{"compound": "IrNi4Pd", "space_group": "P4/mmm", "method": "r2SCAN", "spectral reflectance R(λ) at 450 nm [%]": 65, "spectral reflectance R(λ) at 550 nm [%]": 69, "spectral reflectance R(λ) at 633 nm [%]": 75, "spectral reflectance R(λ) at 650 nm [%]": 75}
{"compound": "MgPd3Sc4", "space_group": "P4/mmm", "method": "r2SCAN", "spectral reflectance R(λ) at 450 nm [%]": 33, "spectral reflectance R(λ) at 550 nm [%]": 36, "spectral reflectance R(λ) at 633 nm [%]": 46, "spectral reflectance R(λ) at 650 nm [%]": 49}
{"compound": "HfIrPd2", "space_group": "P4/mmm", "method": "r2SCAN", "spectral reflectance R(λ) at 450 nm [%]": 61, "spectral reflectance R(λ) at 550 nm [%]": 54, "spectral reflectance R(λ) at 633 nm [%]": 51, "spectral reflectance R(λ) at 650 nm [%]": 50}
{"compound": "Sr4In3", "space_group": "R-3", "method": "r2SCAN", "spectral reflectance R(λ) at 450 nm [%]": 52, "spectral reflectance R(λ) at 550 nm [%]": 56, "spectral reflectance R(λ) at 633 nm [%]": 59, "spectral reflectance R(λ) at 650 nm [%]": 60}
{"compound": "CrMn2Ru", "space_group": "Fm-3m", "method": "r2SCAN", "spectral reflectance R(λ) at 450 nm [%]": 51, "spectral reflectance R(λ) at 550 nm [%]": 45, "spectral reflectance R(λ) at 633 nm [%]": 50, "spectral reflectance R(λ) at 650 nm [%]": 52}
{"compound": "GaMn2Ta", "space_group": "Fm-3m", "method": "r2SCAN", "spectral reflectance R(λ) at 450 nm [%]": 50, "spectral reflectance R(λ) at 550 nm [%]": 46, "spectral reflectance R(λ) at 633 nm [%]": 50, "spectral reflectance R(λ) at 650 nm [%]": 51}
{"compound": "Ca3In2Si4", "space_group": "C2/m", "method": "r2SCAN", "spectral reflectance R(λ) at 450 nm [%]": 52, "spectral reflectance R(λ) at 550 nm [%]": 50, "spectral reflectance R(λ) at 633 nm [%]": 52, "spectral reflectance R(λ) at 650 nm [%]": 52}
{"compound": "Mg2Pd2PtSc5", "space_group": "P4/mbm", "method": "r2SCAN", "spectral reflectance R(λ) at 450 nm [%]": 52, "spectral reflectance R(λ) at 550 nm [%]": 57, "spectral reflectance R(λ) at 633 nm [%]": 58, "spectral reflectance R(λ) at 650 nm [%]": 57}
{"compound": "Ba4CaLa3Te8", "space_group": "R-3m", "method": "r2SCAN+rVV10", "spectral reflectance R(λ) at 450 nm [%]": 22, "spectral reflectance R(λ) at 550 nm [%]": 14, "spectral reflectance R(λ) at 633 nm [%]": 10, "spectral reflectance R(λ) at 650 nm [%]": 10}
{"compound": "Ca2Cu3Mg", "space_group": "P63/mmc", "method": "r2SCAN", "spectral reflectance R(λ) at 450 nm [%]": 51, "spectral reflectance R(λ) at 550 nm [%]": 76, "spectral reflectance R(λ) at 633 nm [%]": 83, "spectral reflectance R(λ) at 650 nm [%]": 83}
{"compound": "LaMg2Ni", "space_group": "Cmcm", "method": "r2SCAN", "spectral reflectance R(λ) at 450 nm [%]": 60, "spectral reflectance R(λ) at 550 nm [%]": 62, "spectral reflectance R(λ) at 633 nm [%]": 62, "spectral reflectance R(λ) at 650 nm [%]": 62}
{"compound": "Hf2Pd2Sn", "space_group": "P4/mbm", "method": "r2SCAN", "spectral reflectance R(λ) at 450 nm [%]": 54, "spectral reflectance R(λ) at 550 nm [%]": 57, "spectral reflectance R(λ) at 633 nm [%]": 55, "spectral reflectance R(λ) at 650 nm [%]": 55}
{"compound": "Ge4Ni3PdY2", "space_group": "P-4m2", "method": "r2SCAN", "spectral reflectance R(λ) at 450 nm [%]": 42, "spectral reflectance R(λ) at 550 nm [%]": 45, "spectral reflectance R(λ) at 633 nm [%]": 55, "spectral reflectance R(λ) at 650 nm [%]": 57}
{"compound": "CaY2MgAu4", "space_group": "R-3m", "method": "r2SCAN", "spectral reflectance R(λ) at 450 nm [%]": 44, "spectral reflectance R(λ) at 550 nm [%]": 42, "spectral reflectance R(λ) at 633 nm [%]": 66, "spectral reflectance R(λ) at 650 nm [%]": 69}
{"compound": "Al2Au5Y", "space_group": "Immm", "method": "r2SCAN", "spectral reflectance R(λ) at 450 nm [%]": 51, "spectral reflectance R(λ) at 550 nm [%]": 64, "spectral reflectance R(λ) at 633 nm [%]": 73, "spectral reflectance R(λ) at 650 nm [%]": 73}
{"compound": "AlHfPd", "space_group": "P-62c", "method": "r2SCAN", "spectral reflectance R(λ) at 450 nm [%]": 54, "spectral reflectance R(λ) at 550 nm [%]": 58, "spectral reflectance R(λ) at 633 nm [%]": 55, "spectral reflectance R(λ) at 650 nm [%]": 55}
{"compound": "Sc3Zr2", "space_group": "C2/c", "method": "r2SCAN", "spectral reflectance R(λ) at 450 nm [%]": 59, "spectral reflectance R(λ) at 550 nm [%]": 57, "spectral reflectance R(λ) at 633 nm [%]": 57, "spectral reflectance R(λ) at 650 nm [%]": 56}
{"compound": "CaRu4Sn6", "space_group": "I-42m", "method": "r2SCAN", "spectral reflectance R(λ) at 450 nm [%]": 49, "spectral reflectance R(λ) at 550 nm [%]": 44, "spectral reflectance R(λ) at 633 nm [%]": 41, "spectral reflectance R(λ) at 650 nm [%]": 40}
{"compound": "CMgSnY2", "space_group": "P4/mmm", "method": "r2SCAN", "spectral reflectance R(λ) at 450 nm [%]": 43, "spectral reflectance R(λ) at 550 nm [%]": 48, "spectral reflectance R(λ) at 633 nm [%]": 44, "spectral reflectance R(λ) at 650 nm [%]": 44}
{"compound": "CNSnZr3", "space_group": "P-3m1", "method": "r2SCAN", "spectral reflectance R(λ) at 450 nm [%]": 51, "spectral reflectance R(λ) at 550 nm [%]": 57, "spectral reflectance R(λ) at 633 nm [%]": 57, "spectral reflectance R(λ) at 650 nm [%]": 57}
{"compound": "CTiV", "space_group": "I-42d", "method": "r2SCAN", "spectral reflectance R(λ) at 450 nm [%]": 48, "spectral reflectance R(λ) at 550 nm [%]": 51, "spectral reflectance R(λ) at 633 nm [%]": 52, "spectral reflectance R(λ) at 650 nm [%]": 53}
{"compound": "Ce2Ni2Si2Y", "space_group": "R-3m", "method": "r2SCAN", "spectral reflectance R(λ) at 450 nm [%]": 49, "spectral reflectance R(λ) at 550 nm [%]": 55, "spectral reflectance R(λ) at 633 nm [%]": 58, "spectral reflectance R(λ) at 650 nm [%]": 58}
{"compound": "Bi12CaPt4", "space_group": "Im-3", "method": "r2SCAN+rVV10", "spectral reflectance R(λ) at 450 nm [%]": 59, "spectral reflectance R(λ) at 550 nm [%]": 61, "spectral reflectance R(λ) at 633 nm [%]": 63, "spectral reflectance R(λ) at 650 nm [%]": 63}
{"compound": "CuGa7La2", "space_group": "P4mm", "method": "r2SCAN", "spectral reflectance R(λ) at 450 nm [%]": 60, "spectral reflectance R(λ) at 550 nm [%]": 61, "spectral reflectance R(λ) at 633 nm [%]": 62, "spectral reflectance R(λ) at 650 nm [%]": 61}